Bi3SbTe6 in #166, free carriers (electrons) / r2SCAN + SOC (remark: The undoped crystal's own electrons and holes change the coefficient by 10 μV/K or more up to 10¹⁹ per cm³ at 300 K, up to 10¹⁹ at 600 K and up to 10²⁰ at 900 K, and the second set's often at heavier doping and lower temperature too. Those values, of which some even have their sign reversed, hang on the gap, and on giving electrons and holes the same relaxation time. r2SCAN usually makes a gap too narrow. HSE06 gives these bands a gap of 0.12 eV) / Seebeck coefficient at room temperature and a carrier concentration of 1e+18 cm⁻³ -3 μV/K / Seebeck coefficient at room temperature and a carrier concentration of 1e+19 cm⁻³ -192 μV/K / Seebeck coefficient at room temperature and a carrier concentration of 1e+20 cm⁻³ -57 μV/K
P2Cl4 in P-1, (111) surface / r2SCAN+rVV10 / γ_surf 0.11 J/m^2
Cd2SnGeP4 in #82 / HSE06 + SOC / Seebeck coefficient at zero doping and 900 K with 1/τ(E) ∝ DOS(E) -794 μV/K
CaAl2 in P63/mmc / r2SCAN meta-GGA / Ca 3d partial density of states at the Fermi level per eV per Ca atom 0.17 / Al 3p partial density of states at the Fermi level per eV per Al atom 0.096
K4Mn3F12 in #141 / r2SCAN+U / nearest-neighbour Mn–F distance 1.84 Å / nearest-neighbour K–F distance 2.82 Å
Nb3Mo3PtAl in #25 / r2SCAN meta-GGA / volume per atom 16.3 Å3/atom
Ti5In in Cmmm / r2SCAN meta-GGA / rigidity modulus 51.0 GPa / E 132 GPa / Poisson's ratio 0.30 / mass density 5.44 g/cm^3 / bulk modulus 108 GPa / universal elastic anisotropy index 2.9
CaNb3O6 in Immm / DFT (PBEsol) / electronic DOS in a window of about ±0.4 eV centered on the Fermi energy 0.399 states/eV per atom
Ca12Ag6Sn in Im-3 / r2SCAN meta-GGA / mean Bader basin volume V_Bader of Ca 18.9 Å^3 / mean Bader basin volume V_Bader of Ag 46.3 Å^3 / mean Bader basin volume V_Bader of Sn 70.0 Å^3
VCo2Sn3 in #65 / PBEsol+DMFT / largest long-lived d-shell local moment in the paramagnetic state 1.351 Bohr magnetons / max. instantaneous d moment 2.309 Bohr magnetons / quasiparticle mass enhancement 2.093
Pt (111) (Fm-3m)/InN (0001)A (P63mc) Schottky contact / r2SCAN+rVV10 with HSE06 band edges (remark: this method failed a lab check: a barrier's change between two metals on one substrate) / φ_Bn -0.197 eV / φ_Bp 0.881 eV
Na2Nb4O7(SeO3)4 in #2 / r2SCAN meta-GGA / elastic modulus c11 125 GPa / elastic modulus c12 37.3 GPa / elastic modulus c13 32.9 GPa / elastic modulus c22 134 GPa / elastic modulus c23 24.3 GPa / elastic modulus c33 149 GPa
SiRu2O6 in #162 / PBEsol+DMFT / largest long-lived d-shell local moment in the paramagnetic state 0.570 Bohr magnetons / max. instantaneous d moment 1.651 Bohr magnetons / quasiparticle mass enhancement 1.558
Li2SnSe3 in #9, excess electron self-trapped as a small polaron / r2SCAN+rVV10 (remark: no self-trapped carrier was found) / polaron binding energy 0.00 eV
BaMg3TiN4 in Cm, K on Ba's site / r2SCAN with HSE06 band edges (remark: further charges may be stable) / unpaired-electron count n_unp at a net charge of 0 1 / unpaired-electron count n_unp at a net charge of -1 0.00
Li2GeAs2 in P21/c / r2SCAN meta-GGA / distance to the convex hull 41 meV atom⁻¹ / crystal binding energy relative to isolated atoms 2.99 eV atom⁻¹ / mass density 3.78 g/cm^3
ZnSn3O7 in #10 / HSE06 hybrid DFT / net spin moment 0.00 μB/atom
a-S68Ge32 / a learned potential / ρ 2.386 g/cm^3 / number density of atoms 31.906 atoms/nm³ / ⟨r⟩ 2.652
Nb3Pd in #223 / TPSS / electronic DOS in a window of about ±0.2 eV centered on the Fermi energy 1.255 states/eV per atom
Bi2O2Te in #139 / r2SCAN shifted to the HSE06 gap / calculated absorption threshold measured from the band-gap energy 1.38 eV / direct absorption edge (α = 10 μm⁻¹) 1.91 eV / direct contribution to the absorption coefficient at 589 nm 18 per μm / maximum theoretical PV efficiency for a 0.5-micrometer-thick absorber (direct absorption only) 1.2 %
TaIr3Al2 in P-3m1 / r2SCAN meta-GGA / net spin moment 0.33 μB/atom
PbTiO3 in #15, substitutional nickel on the titanium site, 4e site (0, 0.7, 0.25) / r2SCAN with HSE06 band edges (remark: further charges may be stable) / unpaired-electron count n_unp at a net charge of -4 0.00
VTiSiC3 in #156, shear strain of +3.6% between the [11-20] and [1-100] directions / DFT (PBEsol) / lowest optical-branch frequency at the BZ center (negative for an imaginary mode) 95.89 cm-1
SrBeSbH in #156, under uniaxial strain of +3% in the [0001] direction / HSE06 hybrid DFT (remark: without LO-TO splitting) / highest optical phonon frequency at Γ 1470 cm-1